Calculated properties

DFT (r2SCAN) gives U₃Ga₅ [Cmcm] an energy above the hull (EAH) of 34 meV/atom, a cohesion energy of 4.15 eV per atom, a D(EF) of 0.67 per eV per atom, an unenhanced Sommerfeld coefficient γ of 12.64 mJ/(mol K²), a density ρ of 10.31 g/cm3 and a formation enthalpy with spin-orbit coupling of -0.329 eV per atom. Experimentally, it has a density of 10.726 g/cm³ (Pu3Pd5 type, nearly single-phase sample). DFT (r2SCAN) predicts that Sc₃HfN₄ [Cmmm] has an energy above the hull (EAH) of 0.0 meV/atom, a cohesion energy of 6.88 eV per atom, a D(EF) of 0.15 per eV per atom, an unenhanced Sommerfeld coefficient γ of 2.72 mJ/(mol K²), a density ρ of 6.73 g/cm3 and a formation enthalpy with spin-orbit coupling of -2.182 eV per atom. r²SCAN+rVV10 predicts that C₂₄H₁₂Cl₄N₄O₂S₈ [P1̄] has an energy above the hull (EAH) of 344 meV/atom, a cohesion energy of 4.94 eV per atom, a D(EF) of 0.10 per eV per atom, an unenhanced Sommerfeld coefficient γ of 12.4 mJ/(mol K²) and a density ρ of 1.93 g/cm3. DFT (r2SCAN) gives Hf₄CS₅ [C2/m] an energy above the hull (EAH) of 41 meV/atom, a cohesion energy of 6.42 eV per atom, a D(EF) of 0.30 per eV per atom, an unenhanced Sommerfeld coefficient γ of 7.0 mJ/(mol K²), a density ρ of 7.83 g/cm3 and a formation enthalpy with spin-orbit coupling of -1.634 eV per atom. DFT (r2SCAN) gives NiRuRh2 [P4/mmm] an energy above the hull (EAH) of 44 meV/atom, a cohesion energy of 5.42 eV per atom, a D(EF) of 1.06 per eV per atom, an unenhanced Sommerfeld coefficient γ of 9.96 mJ/(mol K²) and a density ρ of 11.69 g/cm3. DFT (r2SCAN) gives Ag₆AuIn [P4/mmm] an energy above the hull (EAH) of 24 meV/atom, a cohesion energy of 2.93 eV per atom, a D(EF) of 0.26 per eV per atom, an unenhanced Sommerfeld coefficient γ of 4.96 mJ/(mol K²), a density ρ of 11.16 g/cm3 and a formation enthalpy with spin-orbit coupling of -0.051 eV per atom. r²SCAN+rVV10 gives CaIn₂Bi [P4/mmm] an energy above the hull (EAH) of 38 meV/atom, a cohesion energy of 2.97 eV per atom, a D(EF) of 0.38 per eV per atom, an unenhanced Sommerfeld coefficient γ of 3.60 mJ/(mol K²), a density ρ of 7.24 g/cm3 and a formation enthalpy with spin-orbit coupling of -0.457 eV per atom. DFT (r2SCAN) predicts that Y2ScIn [P21/m] has an energy above the hull (EAH) of 43 meV/atom, a cohesion energy of 4.00 eV per atom, a D(EF) of 0.65 per eV per atom, an unenhanced Sommerfeld coefficient γ of 6.12 mJ/(mol K²) and a density ρ of 5.01 g/cm3. DFT (r2SCAN) predicts that Sc₄BC₄ [P4/mmm] has an energy above the hull (EAH) of 59 meV/atom, a cohesion energy of 6.46 eV per atom, a D(EF) of 0.41 per eV per atom, an unenhanced Sommerfeld coefficient γ of 8.82 mJ/(mol K²) and a density ρ of 3.55 g/cm3. DFT (r2SCAN) gives Ba₅ZnAl₅ [P6̄m2] an energy above the hull (EAH) of 14 meV/atom, a cohesion energy of 2.95 eV per atom, a D(EF) of 0.51 per eV per atom, an unenhanced Sommerfeld coefficient γ of 13.2 mJ/(mol K²) and a density ρ of 4.10 g/cm3. DFT (r2SCAN) predicts that NiAu₁₄Sn [Amm2] has an energy above the hull (EAH) of 55 meV/atom, a cohesion energy of 3.46 eV per atom, a D(EF) of 0.36 per eV per atom, an unenhanced Sommerfeld coefficient γ of 13.6 mJ/(mol K²), a density ρ of 17.51 g/cm3 and a formation enthalpy with spin-orbit coupling of 0.025 eV per atom. r²SCAN+rVV10 gives La₆As₅ [C2/m] an energy above the hull (EAH) of 19 meV/atom, a cohesion energy of 5.35 eV per atom, a D(EF) of 0.47 per eV per atom, an unenhanced Sommerfeld coefficient γ of 12.2 mJ/(mol K²) and a density ρ of 5.79 g/cm3.